DFT results

RhPtZnGa (space group Pmmm) by GGA-PBEsol → wavenumber of the lowest-lying optical phonon at the Brillouin zone centre (negative if imaginary) 108.8 1/cm, total EPC strength λ 0.200, electron mean free path at 300 K 24.48 nm